Computed values

[PET-OMat-S (machine-learned potential)] rhombohedral Ca2CdWO6 (R3, #146): unit cell volume (hexagonal axes) = 412.3 Å³, number of atoms in the cell = 30, volume per atom = 13.74 Å³
[LDA] tetragonal Sr2TiSnO6 (I4/m, #87): volume of the unit cell (20 atoms) = 244.4 Å³
[MACE-MPA-0 (machine-learned potential)] TaW2N3 (P63mc): conventional cell volume = 143.8 Å³, number of formula units Z = 2, volume per atom = 11.98 Å³
[r²SCAN] tetragonal Cs4K4TeSe3 (I4mm, #107): conventional cell volume = 1010 Å³, number of formula units Z = 2
[PET-MAD-S 1.6 (machine-learned potential)] orthorhombic Fr2BiP2 (Fmmm, #69): cell volume (40 atoms) = 1741 Å³
[rev-vdW-DF2] WCl6 (R-3): cell volume V (hexagonal axes) = 525.0 Å³, number of formula units Z = 3, volume per atom = 25.00 Å³
[HSE06] Zn2Hg2SSe2Te (Pmm2): unit cell volume = 212.9 Å³, number of formula units Z = 1
[optB86b-vdW] tetragonal NbBr2 (I4/m, #87): unit-cell volume (36 atoms) = 1043 Å³, volume per atom = 28.97 Å³
[optB86b-vdW] tetragonal YbOBr (ytterbium oxybromide) (P4/nmm, #129): unit cell volume (6 atoms) = 116.6 Å³
[r2SCAN+rVV10] monoclinic Sn2VO4F (P21, #4): unit cell volume (Z = 4) = 425.3 Å³
[r2SCANh] rock-salt RbF (Fm-3m): unit cell volume (8 atoms) = 177.8 Å³, volume per atom = 22.23 Å³
[r2SCAN+rVV10] Ge2SeTe (Cm): volume of the conventional unit cell = 208.5 Å³, number of formula units Z = 2, volume per atom = 26.06 Å³
[r²SCAN] NaAcTi2O6 (Fm-3m): cell volume V = 476.4 Å³, number of atoms in the cell = 40, volume per atom = 11.91 Å³
[OFR2] monoclinic Zr5W (C2/m, #12): cell volume = 256.4 Å³, number of atoms in the cell = 12
[r2SCAN+D3(BJ)] trigonal MgCdZn4Te6 (P3m1, #156): cell volume V = 359.4 Å³, number of atoms in the cell = 12, volume per atom = 29.95 Å³
[r²SCAN] LaAuGe (P63mc): unit cell volume = 143.8 Å³, number of formula units Z = 2